First-principles data

alpha-quartz SiO2 (P3221), Zr on Si's site next to interstitial Na
functional: DFT-HSE06
remark: the host may rearrange around Zr_Si–Na_i(-1); the host may rearrange around Na_i(-1)
E_bind (energy released on pairing) for EF at the CBM: 0.83 eV

monoclinic Ga₂O₃, Al substitutional on Ga complexed with a F substitutional on O
functional: PBE0
E_bind (energy released on pairing) for (Al_Ga–F_O)¹⁺ from Al_Ga⁰ + F_O¹⁺: 0.00 eV

wurtzite GaN (P6₃mc, No. 186), Ga-site vacancy complexed with interstitial F
functional: DFT-r2SCAN
remark: v_Ga–F_i(-4) may not be converged; v_Ga–F_i can rearrange into a lower defect; F_i can rearrange into a lower defect
E_bind (energy released on pairing) for (V_Ga–Fᵢ)⁴⁻ from V_Ga³⁻ + Fᵢ¹⁻: -0.43 eV

HfZrO4 (Pc), Mg on Hf's site next to Sc on Hf's site, an ordered alloy
functional: DFT-HSE06
remark: the host may rearrange around Mg_Hf–Sc_Hf(+1); the host may rearrange around Mg_Hf(+1); a lower state of Mg_Hf(+1) may be missing
E_bind (energy released on pairing) for (Mg_Hf–Sc_Hf)¹⁺ from Mg_Hf¹⁺ + Sc_Hf⁰: 1.14 eV

InGaZnO₄ (P2/m, No. 10), Sn substitutional on In complexed with a Ga-site vacancy, chemically ordered alloy
functional: DFT-r2SCAN
remark: v_Ga can rearrange into a lower defect
E_bind (energy released on pairing) for (Sn_In–V_Ga)²⁻ from Sn_In¹⁺ + V_Ga³⁻: 1.04 eV

monoclinic ZrO2 (P21/c), Ca on Zr's site next to La on Zr's site
functional: PBE0
remark: the host may rearrange around Ca_Zr–La_Zr(0); the host may rearrange around Ca_Zr(0)
E_bind (energy released on pairing) for (Ca_Zr–La_Zr)⁰ from Ca_Zr⁰ + La_Zr⁰: 0.75 eV

baddeleyite-type HfO₂, C substitutional on O complexed with a W substitutional on Hf
functional: DFT-HSE06
remark: some electrons of C_O–W_Hf(-4) may be the host's own; C_O–W_Hf can rearrange into a lower defect
E_bind (energy released on pairing) for (C_O–W_Hf)⁴⁻ from C_O²⁻ + W_Hf¹⁻ + e⁻: -0.11 eV

zinc-blende GaAs (F4̄3m, No. 216), Be substitutional on Ga complexed with a Se substitutional on As
functional: DFT-HSE06
E_bind (energy released on pairing) for (Be_Ga–Se_As)⁰ from Be_Ga¹⁻ + Se_As¹⁺: 0.44 eV

β-Si₃N₄, C substitutional on Si complexed with a N-site vacancy
functional: DFT-r2SCAN
remark: C_Si–v_N can rearrange into a lower defect
E_bind (energy released on pairing) for (C_Si–V_N)³⁺ from C_Si⁰ + V_N³⁺: 3.23 eV
E_bind (energy released on pairing) for (C_Si–V_N)¹⁺ from C_Si⁰ + V_N¹⁺: 2.72 eV
E_bind (energy released on pairing) for (C_Si–V_N)⁰ from C_Si⁰ + V_N⁰: 2.49 eV
E_bind (energy released on pairing) for (C_Si–V_N)¹⁻ from C_Si⁰ + V_N¹⁻: 1.93 eV
E_bind (energy released on pairing) for (C_Si–V_N)²⁻ from C_Si¹⁻ + V_N¹⁻: 2.31 eV